Computed values

- H3Se2 in P1, under 3 GPa pressure: B3LYP theoretical minimum direct band gap 3.903 eV
- Se2SiSr4 in I-42d: r2SCAN meta-GGA ρ 4.10 g cm⁻³, E_hull (compound itself excluded from the hull) 80 meV atom⁻¹, cohesive energy 3.89 eV/atom
- BiCrO4F in C2/m: r2SCAN meta-GGA E above hull 0.0 meV atom⁻¹, cohesive energy 4.43 eV/atom, ρ 5.10 g cm⁻³, formation energy per atom including spin-orbit coupling -1.775 eV/atom
- TaB in Cmcm: r2SCAN meta-GGA interband imaginary permittivity ε″ at 0.5 eV 30, interband imaginary permittivity ε″ at 0.75 eV 35, interband imaginary permittivity ε″ at 1 eV 34, interband imaginary permittivity ε″ at 1.25 eV 31, interband imaginary permittivity ε″ at 1.5 eV 29, interband imaginary permittivity ε″ at 2 eV 21